DFT results

Formula & Space group & System & Functional & Remark & Calculated electronic band gap E$_{g}$ with SOC included [eV] \\
\hline
Zn$_{2}$PbAs$_{2}$ & P$\bar{3}$m1 & - & r²SCAN & - & 0.00 \\
(Al$_{x}$As$_{1-x}$)$_{2}$O$_{3}$ (x = 0.75) & R$\bar{3}$c & chemically disordered alloy & HSE06 & The cell didn't keep the structure that is given, since its atoms moved up to 2.2 Å from their sites, so its values are those of a distorted form & 3.72 \\
Mg2CuAu & Fm-3m & - & r²SCAN & - & 0.00 \\
Co$_{4}$IrAl$_{5}$ & P4/mmm & - & r²SCAN & - & 0.00 \\